Calculated properties

[r²SCAN] Mn₂Pt₅Cd₃ (No. 123): total magnetic moment per formula unit = 0.00 μB
[r²SCAN] Ru₂MnSn (No. 225): total magnetic moment per formula unit = 0.00 μB